First-principles data

When monoclinic SrSn2TeS2 in C2 is calculated with r²SCAN (remark: doubtful: the cell and its end members may not have kept one structure), the mixing energy relative to SrSn2Te3 and SrSn2S3 in the Immm structure is 38.83 meV atom⁻¹.
We ran r²SCAN on W on In's site in amorphous InGaZnO4 (mean over sites, Fermi level at the valence band's top, against bcc W and tetragonal In) (remark: the same calculation in HSE06 failed its lab check; a learned potential made the glass) and found that its formation energy in charge state +3 is -5.02 eV and its formation energy in charge state +2 is -3.28 eV.